* tetragonal ZnBeSn2N4 (I-4, no. 82): AFQMC on the volume (with the RPA's size correction) auxiliary-field QMC bulk modulus B 161 GPa, V_AFQMC 12.17 Å^3/atom, relative AFQMC correction to the equilibrium volume -0.1 %
* monoclinic BaMg2Al2N4 (Cm, no. 8): AFQMC on the volume (with the RPA's size correction) auxiliary-field QMC bulk modulus B 131.5 GPa, V_AFQMC 12.90 Å^3/atom, relative AFQMC correction to the equilibrium volume 0.5 %